Calculations on Ti5Ni3 (space group Im-3m, #229) with mBEEF yield a volume of the conventional unit cell (16 atoms) of 222.4 Å³.
With MACE-MPA-0 (machine-learned potential), we obtain for Sr2NiCuSb2 (space group P-6m2, #187) a unit cell volume (Z = 1) of 155.8 Å³ and a volume per atom of 25.96 Å³.
Calculations on Mg3SeO2 (space group Cmc21, #36) with PET-OMAD-S+D3(BJ) (machine-learned potential) yield a unit cell volume of 356.0 Å³, a number of atoms in the cell of 24 and a volume per atom of 14.83 Å³.
Calculations on YSc2B6 (space group P6/mmm) with r2SCAN yield a volume of the unit cell of 96.39 Å³, a number of formula units Z of 1 and a volume per atom of 10.71 Å³.
With r2SCAN, we obtain for LiReO4 (space group P-1, #2) a cell volume V (36 atoms) of 517.7 Å³.
Calculations on Rb2CuGaBr6 (space group I4/m, #87) with r2SCAN+rVV10 yield a cell volume of 559.0 Å³, a number of atoms in the cell of 20 and a volume per atom of 27.95 Å³.
With PET-OMat-S (machine-learned potential), we obtain for Ni4Ge (space group P-1) a unit cell volume of 113.0 Å³, a number of atoms in the cell of 10 and a volume per atom of 11.29 Å³.
With LDA, we obtain for Pt5PbBi (space group I4/mmm) a unit cell volume of 488.3 Å³ and a number of formula units Z of 4.
With PBEsol, we obtain for SmMgPO (space group R-3m, #166) a unit cell volume (hexagonal axes) of 434.8 Å³ and a number of formula units Z of 6.
Calculations on W2N (space group P42/mnm, #136) with HSE06 yield a conventional cell volume (6 atoms) of 73.80 Å³.
Calculations on KCsS (space group P63/mmc, #194) with LDA yield a cell volume (6 atoms) of 185.6 Å³.
With PBE, we obtain for SnSrHf2O6 (space group Pmm2) a unit cell volume of 145.0 Å³, a number of formula units Z of 1 and a volume per atom of 14.50 Å³.
Calculations on Y5Sn3 (space group P63/mcm) with r2SCAN yield a conventional cell volume (16 atoms) of 458.7 Å³.
With r2SCAN, we obtain for Fr3Cs3H2F4 (space group C2/m) a unit cell volume of 711.6 Å³, a number of atoms in the cell of 24 and a volume per atom of 29.65 Å³.
With r2SCAN, we obtain for TiCrGe (space group I4/mmm) a volume of the conventional unit cell of 182.8 Å³ and a number of formula units Z of 4.
With r2SCAN, we obtain for Ca2MnReO6 (space group R3, #146) a cell volume V (hexagonal axes, 30 atoms) of 354.6 Å³.
Calculations on NaPrMn2O6 (space group Cmmm, #65) with r2SCAN yield a cell volume (20 atoms) of 210.8 Å³.
Calculations on Mg14TiZn (space group P-6m2, #187) with r2SCAN yield a volume of the unit cell of 344.0 Å³ and a number of atoms in the cell of 16.
Calculations on rhombohedral NiF3 (space group R-3c) with AM05 yield a unit cell volume (hexagonal axes) of 261.0 Å³ and a number of formula units Z of 6.
Calculations on YRhCuGe2 (space group I-4m2) with r2SCAN yield a cell volume (10 atoms) of 171.7 Å³.
With MACE-MPA-0 (machine-learned potential), we obtain for Tl2Ga2STe3 (space group Cmcm, #63) a volume of the unit cell (32 atoms) of 1002 Å³.
With r2SCAN+rVV10, we obtain for RuAuF6 (space group R-3, #148) (remark: not the ground state) a cell volume (hexagonal axes, 24 atoms) of 330.4 Å³ and a volume per atom of 13.77 Å³.
Calculations on Na3PO3Se (space group R3c, #161) with r2SCAN+rVV10 yield a volume of the unit cell (hexagonal axes, Z = 6) of 735.4 Å³.
With r2SCAN+SOC, we obtain for CdZnS2 (space group Pmn21) a conventional cell volume of 178.0 Å³ and a number of formula units Z of 2.